We ran r²SCAN on monoclinic Mn2Er2C3 (space group C2/m) and found that its unit cell volume is 182.0 Å³, its number of formula units Z is 2 and its volume per atom is 13.00 Å³.
We ran PET-MAD-S 1.6 (machine-learned potential) on orthorhombic TaZr2Ge6 (space group C222) and found that its unit cell volume (Z = 2) is 314.2 Å³.
We ran GGA-PBEsol on layered CoLiO2 and found that its unit cell volume (hexagonal axes, 12 atoms) is 94.69 Å³.
We ran PET-MAD-S 1.6+D3(BJ) (machine-learned potential) on triclinic PN2Br5 (space group P1) and found that its unit cell volume (8 atoms) is 260.9 Å³ and its volume per atom is 32.61 Å³.
When hexagonal RuTaGe (space group P-6m2) is calculated with HSE, the unit cell volume is 45.38 Å³, the number of atoms in the cell is 3 and the volume per atom is 15.13 Å³.
When orthorhombic Nb3LiCl8 (space group Cmce) is calculated with r²SCAN, the unit cell volume is 2314 Å³, the number of formula units Z is 8 and the volume per atom is 24.10 Å³.
When PtGe (space group P213) is calculated with LDA, the unit cell volume (Z = 4) is 125.7 Å³ and the volume per atom is 15.71 Å³.
When orthorhombic Ta4LiNaK2O12 (space group Amm2) is calculated with GGA-PBEsol, the unit cell volume is 500.1 Å³ and the number of atoms in the cell is 40.
When cubic Zr4Ge3As (space group Pm-3m) is calculated with GGA-PBE, the unit cell volume (8 atoms) is 164.2 Å³.
When monoclinic In4Ga8AsPSb10 (space group Cm) is calculated with PET-OMAD-S (machine-learned potential), the unit cell volume (Z = 2) is 1404 Å³.
We ran r²SCAN+rVV10 on orthorhombic In4As3P (space group Pmm2) and found that its unit cell volume is 219.4 Å³, its number of formula units Z is 1 and its volume per atom is 27.43 Å³.
When B2 HgLi is calculated with PET-OMat-S (machine-learned potential), the unit cell volume is 37.05 Å³, the number of formula units Z is 1 and the volume per atom is 18.53 Å³.
When monoclinic ZrHf2SSe5 (space group Cm) is calculated with rVV10, the unit cell volume is 457.6 Å³ and the number of formula units Z is 2.
We ran r²SCAN on orthorhombic Ga2Ni5Mg3H3 (space group Amm2) and found that its unit cell volume is 277.4 Å³ and its number of formula units Z is 2.
We ran mBEEF on monoclinic Ta4Ti2N3 (space group Cm) and found that its unit cell volume (18 atoms) is 227.6 Å³.
We ran r²SCAN on LiAgS (space group Cmme) and found that its unit cell volume is 434.6 Å³, its number of formula units Z is 8 and its volume per atom is 18.11 Å³.
When tetragonal GaCu2Rh (space group P4/mmm) is calculated with HSE, the unit cell volume is 51.41 Å³ and the number of formula units Z is 1.
We ran r²SCAN+rVV10 on In2SnSe4 (space group C2/m) and found that its unit cell volume is 377.3 Å³, its number of formula units Z is 2 and its volume per atom is 26.95 Å³.
When orthorhombic PbGe3Si6 (space group Imm2) is calculated with PET-OMAD-S (machine-learned potential), the unit cell volume (Z = 2) is 448.7 Å³.
We ran HSE on B1 ZnS and found that its unit cell volume (8 atoms) is 130.9 Å³.
When orthorhombic Zn4CdSeTe4 (space group Imm2) is calculated with GGA-PBEsol, the unit cell volume is 557.6 Å³ and the number of formula units Z is 2.
When orthorhombic W3MoS8 (space group Imm2) is calculated with PBE+D3(BJ), the unit cell volume is 417.1 Å³ and the number of formula units Z is 2.
We ran PET-OMAD-S (machine-learned potential) on monoclinic Ti3VSi2Ge2 (space group Pm) and found that its unit cell volume (Z = 1) is 116.9 Å³ and its volume per atom is 14.61 Å³.
When orthorhombic Mo2Ti (space group Cmmm) is calculated with PET-OMat-S (machine-learned potential), the unit cell volume is 189.2 Å³, the number of formula units Z is 4 and the volume per atom is 15.77 Å³.